Calculated properties

| formula | space group | functional | remark | energy of mixing ΔE_mix (reference states: Hg2SnSiBi4 and Cd2SnSiBi4, both in space group I-4) [meV/atom] |
|---|---|---|---|---|
| tetragonal CdHgSnSiBi4 | No. 82 | LDA | doubtful: it includes the strain energy of another functional's geometry | 0.673 |